[HSE06] Y2Cs3I9 [No. 167]: calculated bandgap = 3.9 eV
[r²SCAN+U+rVV10] BaMnSn2F8 [P-1]: convex hull distance ΔE_hull = 76 meV per atom, calculated density = 5.18 g/cm^3, formation energy with SOC = -2.946 eV atom⁻¹
[a dielectric-dependent hybrid+SOC] junction between β-Ga2O3 and β-Al0.5In0.25Ga1.25O3, coherently strained to (001)-oriented β-Al0.5Ga1.5O3: barrier height for electrons going from β-Ga2O3 to β-Al0.5In0.25Ga1.25O3 = 0.156 eV, calculated bandgap of β-Ga2O3 = 5.150 eV, calculated bandgap of β-Al0.5In0.25Ga1.25O3 = 5.241 eV
[r²SCAN with HSE06 band edges] CdCuAgSiSe4 [No. 82], Ag monovacancy: charge-state transition level (0/−1) referenced to the VBM = 0.07 eV, charge-state transition level (0/−1) under the CBM = 1.30 eV
[r²SCAN] Cu2YDyO2Se2 [No. 99]: me* in the ab plane = 0.25 m_0, electron effective mass me* along the c direction = 0.42 m_0
[r²SCAN+rVV10] zirconia(100) [P42/nmc] covered by AlInAs2(100) [P-4m2] [zincblende (110)]: work of separation (WoS) = 1.07 J m-2, closest atomic contact across the interface = 1.72 Å, interface dipole (ID) = 2.33 eV
[r²SCAN] ZrV2Ru3 [P4/mmm]: interband ε2 at 0.5 eV = 90, interband ε2 at 0.75 eV = 53, interband ε2 at 1 eV = 39, interband ε2 at 1.25 eV = 33, interband ε2 at 1.5 eV = 31, interband ε2 at 2 eV = 47
[r²SCAN] (111)-oriented Ni3Hf surface [No. 221], non-spin-polarized: workfunction = 4.7 eV
[r²SCAN] Fr3TeF8 [No. 121]: mean atoms-in-molecules (AIM) basin volume for Fr = 40.8 Å^3, mean atoms-in-molecules (AIM) basin volume for Te = 9.8 Å^3, mean atoms-in-molecules (AIM) basin volume for F = 15.0 Å^3
[HSE06] (101)-oriented ordered Ge0.75Si0.25 surface [No. 115], 2 Ge termination above GeSi, from the bulk band edges: conduction band minimum below the vacuum level = 4.1 eV
[r²SCAN] Ga5Ag2Ba [No. 71]: average partial charge on barium by Bader partitioning = 1.26 e, average partial charge on silver by Bader partitioning = -0.51 e, average partial charge on gallium by Bader partitioning = -0.05 e
[r²SCAN] AlTa3C2 MAX phase: phonon energy at 50% accumulation of the 77 K electrical resistivity = 16 meV
[r²SCAN] Pt3Si [C2/m], at 600 K (remark: metallic, and in good metals electrons carry most of the heat; by r2SCAN, their part is 26 W/(m K) at 300 K; the lattice part leaves out scattering by electrons, so may be too high): phonon thermal conductivity in the a direction inside one 100 nm grain = 1.6 W/m-K, lattice thermal conductivity along the b axis within a single 100 nm grain = 0.97 W/m-K, lattice thermal conductivity along the c axis within a single 100 nm grain = 1.4 W/m-K
[r²SCAN+SOC] BaAsF [No. 63] (remark: The undoped crystal's own electrons and holes change the coefficient by 10 μV/K or more up to 10²⁰ per cm³ at 300 K, up to 10²¹ at 600 K and up to 10²¹ at 900 K, and the second set's often at heavier doping and lower temperature too. Those values, of which some even have their sign reversed, hang on the overlap, and on giving electrons and holes the same relaxation time. r2SCAN can close a real gap. HSE06 gives these bands no gap): thermoelectric power of the undoped crystal at room temperature with density-of-states scattering = -9 μV K⁻¹, thermoelectric power of the undoped crystal at 600 K with density-of-states scattering = -15 μV K⁻¹, thermoelectric power of the undoped crystal at 900 K with density-of-states scattering = -21 μV K⁻¹
[PBEsol] (112)-oriented Ga4Cr2Lu surface [No. 139]: surface energy = 1.5 J m-2
[r²SCAN+rVV10] WSn3O6 [No. 15]: first-neighbor distance r(W–O) = 1.75 Å, first-neighbor distance r(Sn–O) = 2.11 Å
[r²SCAN] ZnEuAsF [No. 129]: elastic constant C11 = 131 GPa, elastic constant C12 = 30.2 GPa, elastic constant C13 = 40.8 GPa, elastic constant C33 = 81.3 GPa, elastic constant C44 = 37.1 GPa, elastic constant C66 = 26.9 GPa
[r²SCAN] (100)-oriented Sn8Mn16Nb7Ta surface [No. 107]: surface energy = 1.4 J m-2
[r²SCAN] ThCe4N5 [No. 87]: saturation magnetic polarisation Js = 0.22 T, spin polarization P at the Fermi energy = 59 %
[r²SCAN+rVV10] Cu(IO3)2·2H2O [No. 14]: heat of formation = -0.7 eV atom⁻¹
[r²SCAN] Fe5Hf4Sc [No. 123]: DOS(EF) = 0.22 per eV per atom
[rVV10] ordered ZrS1.5Te0.5 [No. 156], ε_biax = -0.5% in the (0001) plane (remark: without LO-TO splitting): highest phonon wavenumber at q = 0 (without LO–TO splitting) = 318 cm^-1
[HSE12] Ge2SnSiO8 [No. 47]: calculated bandgap = 4.1 eV
[r²SCAN] CoNb4Si [No. 124] (remark: metallic, and in good metals electrons carry most of the heat): Wiedemann–Franz electronic thermal conductivity at room temperature = 7.1 W/m-K, ratio of bulk to shear moduli (K/G) = 1.85, P-wave velocity VP = 6.57 km s⁻¹, transverse sound velocity = 3.68 km s⁻¹, mean sound velocity vm = 4.10 km s⁻¹, ΘD = 485 K, minimum lattice thermal conductivity = 1.2 W/m-K